Crystal, Symmetry, System, Functional, Remark, Result
VMoS4F, R3m, -, r2SCAN+rVV10, -, volume 17.5 A^3/atom
(110) β-cobalt sulfate surface, -, "O-terminated, with O beneath, from the bulk band edges", DFT-HSE06, -, E_vac − E_CBM 3.84 eV
YPd2Ge, Pnma, -, DFT-r2SCAN, -, maximum zone-center phonon frequency without the nonanalytic correction 245 cm-1; lowest optical phonon frequency 52 cm-1; ν(Y) for oscillation in unison with its own images 134.6 cm-1
YNbSi, "P4/nmm, tetragonal", -, DFT-r2SCAN, -, E_f -0.72 eV atom⁻¹
BaScSiF, "P4/nmm, tetragonal", -, v2-sregTM, doubtful, reciprocal of the direction-averaged inverse hole effective mass 1.123 m0
ScTiCoRu, "P4mm, tetragonal", -, r2SCAN with spin–orbit coupling, -, m_orb(Co) for M ∥ c 0.038 μ_B; orbital moment μ_L of Co for spins parallel to the a axis 0.037 μ_B
ZrPtAl2, Cmcm, -, DFT-r2SCAN, -, mean atoms-in-molecules (AIM) charge on Zr 1.50 e; mean atoms-in-molecules (AIM) charge on Pt -3.85 e; mean atoms-in-molecules (AIM) charge on Al 1.17 e
Rb5Te3, I4/m, -, r2SCAN+rVV10, -, per-atom electron population of the occupied Rb(4p) states 6.0; centre of gravity of the occupied Rb 4p states with respect to the top of the valence band -11.18 eV; per-atom electron population of the occupied Te(5s) states 1.8; centre of gravity of the occupied Te 5s states with respect to the top of the valence band -9.18 eV; per-atom electron population of the occupied Te(5p) states 5.2; centre of gravity of the occupied Te 5p states with respect to the top of the valence band -0.73 eV